We ran GGA-PBEsol on Rb2TeCl6 (I4/m) and found that its ε(0) is 8.7. We ran r2SCAN and r2SCAN+rVV10 on Li3(TeO3)(OH) (P21/m) and found that its ε(0) is 5.9. When CaCuAs (P63/mmc) is calculated with r²SCAN, the ε(0) is 20.8. We ran r²SCAN on thorium titanate (C2/c) and found that its ε(0) is 34.1. When Ba3Mo2O2(PO4)4 (P-1) is calculated with r2SCAN+U and HSE06, the ε(0) is 10.9. When rubidium indium molybdate (P$\bar{3}$m1) is calculated with r²SCAN (remark: has imaginary modes), the ε(0) is 6.2. We ran r2SCAN and r2SCAN+rVV10 on CsSmGeS$_{4}$ (P2$_{1}$2$_{1}$2$_{1}$) and found that its ε(0) is 9.2. We ran GGA-PBEsol on Rb$_{5}$AuO$_{2}$Te (P4/mmm) and found that its ε(0) is 8.3. When VIrGe (F$\bar{4}$3m) is calculated with r²SCAN, the ε(0) is 38.9. We ran r²SCAN on niocalite (Ca$_{7}$NbSi$_{4}$O$_{17}$F) and found that its ε(0) is 11.4. When RbMg$_{4}$SbBi$_{2}$ (P4/mmm) (at the lattice parameters of CsMg$_{4}$SbBi$_{2}$) is calculated with r²SCAN, the ε(0) is 16.2.